Computed values

With DFT (r2SCAN), we obtain for the HfNTi (010) surface in Cmmm (a half-occupied layer of Hf termination above Hf and, on the other side, a half-occupied layer of Hf termination above Ti2N2) an averaged surface energy E_surf of 2.53 J/m2 and a tensile surface stress averaged over both faces and all in-plane directions of 2.7 N/m.
With r2SCAN+rVV10, we obtain for the (0001) surface of Pt3Se4 in R-3m (ending in Se over Pt) an averaged surface energy E_surf of 0.30 J/m2, a cleavage energy per unit area of 37.8 meV/Å² and a tensile surface stress averaged over both faces and all in-plane directions of 0.4 N/m.